Calculations on Sc4PAsBi2 [P2/m] with GGA-PBEsol yield a volume of the unit cell (8 atoms) of 178.1 Å³.

With PBE+D3(BJ), we obtain for Ag4ClI3 [P3m1] a conventional cell volume of 234.7 Å³, a number of atoms in the cell of 8 and a volume per atom of 29.34 Å³.

With PW91, we obtain for hexagonal ZrPt3 [P63/mmc, hexagonal] a cell volume of 133.5 Å³ and a number of formula units Z of 2.

Calculations on rhombohedral MnPdF6 [R-3, rhombohedral] with r2SCAN+U yield a volume of the conventional unit cell (hexagonal axes, Z = 3) of 301.4 Å³.

Calculations on tetragonal CaAg2Si2 [I4/mmm, tetragonal] with HSE06 yield a volume of the unit cell of 192.2 Å³ and a number of formula units Z of 2.

With r2SCAN+D4, we obtain for trigonal As [P-3m1, trigonal] a cell volume of 50.68 Å³ and a number of atoms in the cell of 2.

With r2SCAN+rVV10, we obtain for La2WO5(O2) [P1] a unit cell volume (20 atoms) of 278.4 Å³.

Calculations on TaVO5 [Pm] with GGA-PBEsol yield a volume of the unit cell of 86.13 Å³ and a number of formula units Z of 1.

Calculations on Y4GaSe3 [Pm-3m] with r2SCAN+rVV10 yield a volume of the unit cell of 192.6 Å³ and a number of atoms in the cell of 8.

Calculations on tetragonal BeCr2O7 [I-4, tetragonal] with r2SCAN+U yield a cell volume (40 atoms) of 875.2 Å³ and a volume per atom of 21.88 Å³.

Calculations on ThCr2Si2-type BaPd2As2 with GGA-PBEsol yield a conventional cell volume (10 atoms) of 206.1 Å³.

With GGA-PBEsol, we obtain for Ti3SiC [Cmcm] a unit-cell volume (20 atoms) of 264.6 Å³.

With PET-OMAD-S+D3(BJ) (machine-learned potential), we obtain for orthorhombic ZnSiPAs [I212121, orthorhombic] a cell volume of 310.4 Å³ and a number of formula units Z of 4.

With r²SCAN, we obtain for La2CrPd3As4 [P-4m2] a cell volume V (10 atoms) of 198.7 Å³.

Calculations on BaPbTi2O6 [Fm-3m] with GGA-PBEsol yield a unit cell volume (40 atoms) of 494.3 Å³.

With r2SCAN+rVV10, we obtain for monoclinic RbNaCdO2 [C2/c, monoclinic] a unit-cell volume of 353.0 Å³ and a number of atoms in the cell of 20.